C22H24N4NiO8 (P-1) was studied in r2SCAN+rVV10, where its VBM offset between the two spin channels equals 0.12 eV and its onset of opposite-spin states above the bottom of the conduction band equals 0.02 eV.
Within r²SCAN, the complex formed by O-site S and Ga-site Li in beta-Ga$_2$O$_3$ is found to have a transition level (2+/0) above E$_v$ of 1.48 eV and a transition level (0/2-) above E$_v$ of 1.63 eV.
InCu$_4$La (F$\bar{4}$3m) was studied in MACE-MPA-0 (machine-learned potential), where its ΔH$_f$ equals -0.22 eV atom⁻¹.
PuCuBa$_2$O$_6$ (I4/m) was studied in r2SCAN+U, where its ΔH$_f$ equals -2.60 eV atom⁻¹.
Within HSE06, WSrBa$_2$N$_4$ (Pmn2$_1$) is found to have a calculated E$_g$ of 2.41 eV.
Within PBE, fcc Ni is found to have a bulk modulus B of 199 GPa. Experiment gives Ni (Fm-3m) a bulk modulus of 180 GPa (fcc).
Ni3Ge2 (P-6m2) was studied in r²SCAN, where its shear modulus μ equals 63 GPa and its Young's modulus equals 169 GPa.
Sr$_6$IrC$_2$N$_7$ (P2$_1$2$_1$2) was studied in r²SCAN, where its ΔH$_f$ equals -0.86 eV atom⁻¹.
Mg-site Al in wurtzite-stannite MgCu$_2$SiS$_4$ (Δμ at the growth limit of lowest defect ΔH$_f$) was studied in r2SCAN with HSE06 band edges, where its formation energy at the VBM for charge state +1 equals -0.17 eV, its formation energy at the VBM for charge state -1 equals 4.82 eV, its formation energy at the VBM for charge state -2 equals 7.86 eV and its formation energy at the VBM for charge state -3 equals 10.85 eV.
Within r2SCAN with HSE06 band edges, P-site Ge in MgP$_2$ (P4$_3$2$_1$2) (Wyckoff position 8b at (0.2, 0.72, 0.44)) is found to have a PL FWHM (300 K, hole capture, initial charge -1) of 0.27 eV.
a PdCoO$_2$ (0001) (R$\bar{3}$m)/NbPd$_3$ (112) (I4/mmm) stack was studied in r2SCAN+rVV10, where its W$_{sep}$ equals 5.08 J/m², its d$_{min}$ (film–substrate) equals 2.58 angstrom and its CPD equals -0.33 eV.
Within r²SCAN, CdLi$_2$GeO$_4$ (Pmn2$_1$) (remark: signs depend on the cell's orientation) is found to have a d15 coefficient of 8.7 pC/N, a d24 coefficient of 14.7 pC/N, a d31 coefficient of 5.6 pC/N, a d32 coefficient of 5.6 pC/N and a d33 coefficient of -11.8 pC/N.
Within r2SCAN+rVV10, BCH glass (atomic ratio B:C:H = 78:13:9, 2.095 g/cm3) (remark: a learned potential made the glass) is found to have an average Born effective charge of B of 0.22 e, an average Born effective charge of C of -1.16 e and an average Born effective charge of H of -0.16 e.
GeSb$_3$ (R$\bar{3}$m) was studied in r²SCAN, where its lowest Γ-point phonon frequency excluding acoustic modes (imaginary reported as negative) equals 47.32 1/cm.
Within HSE06, Ti$_4$EuBa$_3$O$_{10}$ (I4/mmm) is found to have a DOS near E$_F$ (about ±0.4 eV) of 0.187 states/eV per atom, a spin polarization near the Fermi level of 44.02 % and a highest spin moment of any atom of 6.907 Bohr magnetons.
Electrons as charge carriers in PbSbF$_7$ (P$\bar{1}$) was studied in r2SCAN + spin-orbit coupling, where its highest power factor normalised by the relaxation time at room temperature equals 5.9 ×10¹⁰ W/(m K² s), its highest power factor normalised by the relaxation time at 600 K equals 15 ×10¹⁰ W/(m K² s) and its highest power factor normalised by the relaxation time at 900 K equals 21 ×10¹⁰ W/(m K² s).